{"compound": "V12Ga3As", "space_group": "Pmmm", "method": "r²SCAN", "crystallographic density Dx [g/cc]": 6.91}
{"compound": "Li2IrO3 (lithium iridium oxide)", "space_group": "No. 15", "system": "no spin", "method": "r²SCAN", "crystallographic density Dx [g/cc]": 7.95, "cohesive energy [eV per atom]": 4.69}
{"compound": "GaAlO3 (gallium aluminum oxide)", "space_group": "No. 33", "method": "r²SCAN", "crystallographic density Dx [g/cc]": 5.00, "energy relative to the most stable decomposition products [meV/atom]": 27, "cohesive energy [eV per atom]": 5.66}
{"compound": "Si0.81Ca0.19O0.606N0.803 glass", "method": "r2SCAN+rVV10", "remark": "a learned potential made the glass", "dens. [g/cc]": 2.830, "Young's modulus of elasticity [GPa]": 140.944, "average cation coordination number": 4.401, "average distance between bonded atoms [Å]": 1.907, "energy of formation [eV per atom]": -1.927}
{"compound": "BaRuI6 (barium ruthenium iodide)", "space_group": "No. 2", "method": "r²SCAN", "crystallographic density Dx [g/cc]": 4.95, "energy relative to the most stable decomposition products [meV/atom]": 47, "cohesive energy [eV per atom]": 2.80}
{"compound": "Sc3Sn4B (scandium tin boride)", "space_group": "No. 5", "method": "r²SCAN", "crystallographic density Dx [g/cc]": 6.02, "energy relative to the most stable decomposition products [meV/atom]": 90, "cohesive energy [eV per atom]": 4.43, "electronic density of states at the Fermi level N(EF) [per eV per atom]": 0.46}
{"compound": "Ge44Sb14Te13Se29 glass (at.%)", "method": "r2SCAN+rVV10", "remark": "a learned potential made the glass", "dens. [g/cc]": 5.205, "Young's modulus of elasticity [GPa]": 32.246, "mean coordination number": 3.043, "average distance between bonded atoms [Å]": 2.577, "energy of formation [eV per atom]": -0.022}
{"compound": "B2SeS2", "space_group": "No. 82", "method": "r2SCAN+rVV10", "crystallographic density Dx [g/cc]": 2.79, "energy relative to the most stable decomposition products [meV/atom]": -8, "cohesive energy [eV per atom]": 4.69}